Simulation summary

Formula  Space group  Theory  Result
calcium iron platinum silicide Ca$_2$FePt$_3$Si$_4$  No. 115  r2SCAN  shear modulus G 46.2 GPa; Young's modulus E 123 GPa; Poisson ratio 0.34; crystal density 8.10 g/cc; K 126 GPa; universal anisotropy index A^U 0.41
intermetallic GaSn$_2$Bi  No. 160  r2SCAN+rVV10  DOS(E$_F$) 0.43 per eV per atom